First-principles data

compound; space group; functional; result
HfTi2AlB; P4/mmm, No. 123; GGA-PBEsol; "volume of the unit cell 81.20 Å³; number of formula units Z 1"
PbCd2S3; Imm2; GGA-PBEsol; "cell volume V 330.4 Å³; number of formula units Z 2; volume per atom 27.53 Å³"
rock salt scandium monoantimonide; Fm-3m, No. 225; RPBE; "unit cell volume 211.4 Å³; number of atoms in the cell 8"
SrCa2Ga2Si2; Immm, No. 71; r²SCAN; "unit cell volume 343.3 Å³; number of formula units Z 2"
In (indium metal); I4/mmm, No. 139; GGA-PBEsol; "unit cell volume 50.95 Å³; number of atoms in the cell 2"
Li2Er2B2SeO10; P2_1/c, No. 14; r²SCAN; volume of the unit cell (Z = 2) 359.7 Å³
Al4GeO8; C2/m, No. 12; r²SCAN; "unit-cell volume (Z = 2) 257.1 Å³; volume per atom 9.890 Å³"
BaLa2ZnO5; I4/mcm, No. 140; r2SCANh; unit-cell volume (36 atoms) 550.1 Å³